SevenNet-l3i5+D3(BJ) (machine-learned potential) predicts that a sheet of In6TeSSe4 (space group Cm) (1 layer) has a cleavage energy of 0.26 J/m2.
optB88-vdW gives a free-standing 2D crystal of ordered Hf0.25Zr0.5Ti0.25Se2 (space group P2/m) (2 layers) a cleavage energy of 0.40 J/m2.
PBE+D3(BJ) predicts that a free-standing 2D crystal of ordered W0.5Mo0.5S2 (space group Cm) (2 layers) has a cleavage energy of 0.56 J/m2.
PBE+D3(BJ) gives a free-standing 2D crystal of ordered In0.5Ga0.5S0.5Se0.5 (space group R3m) (2 layers) a cleavage energy of 0.30 J/m2.
PBE+D3(BJ) gives a free-standing 2D crystal of MoSSe (space group P-3m1) (1 layer) a cleavage energy of 0.54 J/m2.
PBE+D3(BJ) predicts that a free-standing 2D crystal of ordered InAlSe1.5Te1.5 (space group Pm) (1 layer) has a cleavage energy of 0.33 J/m2.
r2SCAN+D3(BJ) gives a sheet of Hf2SSe3 (space group Pm) (1 layer) a cleavage energy of 0.33 J/m2.
MACE-MPA-0+D3(BJ) (machine-learned potential) predicts that a free-standing 2D crystal of BiBr3 (space group P-31m) (2 layers) has a cleavage energy of 0.15 J/m2.
PBE+D3(BJ) gives a free-standing 2D crystal of BiSbSeTe2 (space group R3m) (3 layers) a cleavage energy of 0.45 J/m2.
PBEsol+D3 predicts that a free-standing 2D crystal of CdI2-type Se2Sn (2 layers) has a cleavage energy of 0.39 J/m2.
PBE+D3(BJ) gives a free-standing 2D crystal of Mo2ReS5Se (space group Cm) (2 layers) a cleavage energy of 0.61 J/m2.
rev-vdW-DF2 predicts that a free-standing 2D crystal of 1T'-MoTe2 (2 layers) has a cleavage energy of 0.37 J/m2.